Simulation summary

PtSe2 monolayer in contact with Tl(0001) / r²SCAN+rVV10 / work of separation without relaxation: 0.581 J/m² / interfacial separation d_int: 2.914 Å / WF of the contact: 3.632 eV / sheet-induced vacuum level shift: 1.020 eV
KNa2PO3S (Cm), biaxially strained by -1% in the (001) plane / PBEsol / min. optical phonon freq. at Γ (imag. as negative): 85.28 cm-1 / ε∞ (isotropic average): 2.825 / orientationally averaged refractive index in the long-wavelength limit: 1.681
Sr2Sc2(B2O5)(BO3)2 (P-1) / r²SCAN+rVV10 / formation energy per atom: -3.21 eV atom⁻¹
Y4ScCu5 (P4/mmm) / r²SCAN / CIELAB lightness L*: 69 / color coordinate a*: 2 / CIELAB b* (+ yellow, − blue): 7 / C* value in CIELAB color space: 7
Fe8Ir (I4/mmm) / PBEsol / current-weighted MFP at 300 K: 7.5 nm / current spin polarization (majority spin positive): 30 %
BaZn11Al (C2/m) / r²SCAN / g(EF): 0.21 per eV per atom
KRbAuBr3Cl (Pm) / SOGGA11 / formation energy per atom: -1.06 eV atom⁻¹
HfCo2Ni2In3 (P-4m2) / r²SCAN / DOS within ~0.2 eV of EF: 0.213 states/eV per atom / spin polarisation in the vicinity of the Fermi level: 22.08 % / maximum local spin moment: 1.465 Bohr magnetons
Ag2MgGeTe4 (I-42m) / r²SCAN+SOC / spin-splitting energy ΔE (VB): 3 meV / α (VB spin splitting): 0.48 eV Å / conduction-band spin splitting Δc: 0.00 meV / spin-splitting coefficient αCB: 0.19 eV Å
ScZrAg2 (P4mm) / r²SCAN / Sc-site Vzz: 2.12 ×10²¹ V/m² / Sc quadrupolar asymmetry parameter ηQ: 0.00 / Sc NQCC (absolute value): 11.3 MHz / Sc NQR frequency ν_NQR (highest line): 2.42 MHz / Zr-site Vzz: 4.65 ×10²¹ V/m² / Zr quadrupolar asymmetry parameter ηQ: 0.00
tetragonal TlS (I4/mcm), geometry: r2SCAN-rVV10 / r²SCANh / theoretical minimum direct band gap: 1.67 eV; vs experiment: TlS (TlS II, α-NaFeO2 type, R-3m): optical gap = 1.0 eV (298 K, metastable high-pressure phase, measured at ambient pressure; approximate, ±0.1 eV, optical absorption)
Sc2Te3 (Immm) / HSE06+D3 / theoretical minimum direct band gap: 1.26 eV / volumetric mass density: 5.58 g/cm^3 / decomposition energy (negative if stable): 46 meV per atom; vs experiment: Sc2Te3 (hexagonal): density = 5.29 g/cm³ (298 K)
Fe2Te (Cmcm), on the lattice of Ni2Te / r²SCAN+rVV10 / magnetic moment per atom: 1.81 μ_B/atom
Ag2Cu3Cl8 (P-1) / r²SCAN / V/N: 22.4 Å³/atom
CaPt (P6_3/mmc) / r²SCAN / stiffness matrix element C11: 97.7 GPa / stiffness matrix element C12: 44.5 GPa / stiffness matrix element C13: 55.0 GPa / stiffness matrix element C33: 172 GPa / stiffness matrix element C44: 29.9 GPa
K2NbBr6 (P2_1/c) / r²SCAN+rVV10 shifted to the HSE06 gap / b-axis refractive index at 589 nm: 1.89 / 589 nm refractive index along an indicatrix axis inclined at 25° to a: 1.90 / refractive index at 11° from [001] at a wavelength of 589 nm: 1.97
Hf2ZrS2Se4 (C2/m) / HSE03 / theoretical band gap: 1.12 eV
InTaO4 (Pnc2), at 600 K / r²SCAN / third- to second-order force ratio F3/F2 in percent at classical thermal displacements: 20 / percent of heat-carrying phonon scattering due to four-phonon processes: 7 / off-diagonal contribution to lattice thermal conductivity in percent: 10
BNH2F2 (Cmc2_1) / HSE06 / theoretical band gap: 9.93 eV
Cs3FeSe3 (Cmce) / HSE06 / theoretical minimum direct band gap: 2.41 eV
AgSn2Sb (R-3m) / MACE-MPA-0 (machine-learned potential) / shear modulus (VRH average): 10.58 GPa / VRH-averaged elastic modulus E: 29.15 GPa / elastic constant C11: 56.68 GPa / elastic constant C12: 28.07 GPa / elastic constant C13: 36.03 GPa / elastic constant C33: 43.26 GPa
Hf3TiIr2Al16 (I4mm) / PBEsol+D3(BJ)-ATM / DOS within ~0.4 eV of EF: 0.389 states/eV per atom / mixing energy relative to Hf2IrAl8 and Ti2IrAl8 in the P4/mmm structure: 2.143 meV per atom
ZnCr(BO3)2 (R-3) / r²SCAN+SOC / orbital magnetic moment of chromium with spins along c: -0.022 Bohr magnetons / m_orb(Cr) for M ∥ a: -0.039 Bohr magnetons
Cs2Np2(PO4)F7 (P2_1/c) / r²SCAN / effective mass of electrons: 18.00 m_e